Simulation summary

Formula; Space group; Case; Method; Remark; Defect formation energy [eV]
HfTeHI; R3m, no. 160; neutral iodine-on-tellurium antisite (ITe), 28-atom cell, chemical potentials of the pure elements; rVV10; -; 0.4
Ag₂In; P6̄m2, no. 187; neutral missing silver atom (VAg) (site 3 of 4), 48-atom cell, Ag-rich growth conditions; hybrid DFT (HSE06); doubtful: it includes the strain energy of another functional's geometry; 0.9
CaPd₄Al₆; P6̄m2, no. 187; neutral missing aluminum atom (VAl) (12-fold site), 33-atom cell, chemical potentials of the pure elements; DFT (r2SCAN); -; 1.9
In₅NAs₄; I4̄, no. 82; neutral missing indium atom (VIn) (next to 1 N), 30-atom cell, chemical potentials of the pure elements; DFT (PBEsol); -; 3.3